We ran r2SCAN meta-GGA on YFe7Co5 (space group Imm2) and found that its energy above hull (E_hull) is 85 meV/atom, its cohesive energy is 4.74 eV/atom, its DOS(E_F) is 0.63 per eV per atom, its band value of the electronic specific heat coefficient is 19.4 mJ/(mol K²) and its density is 7.74 g/cc.